- Ga2HgGe2Si4Se2 (space group P-3m1): r²SCAN+rVV10 magnetic moment per formula unit 0.00 μB
- Rh6NbMg5 (space group Cmmm): r2SCAN magnetic moment per formula unit 0.00 μB
- VCa6SO7 (space group F-43m): HSE06 (remark: another spin order may be lower) magnetic moment per formula unit 1.00 μB
- SnIrU (space group P-62m): PBE magnetic moment per formula unit 2.1 μB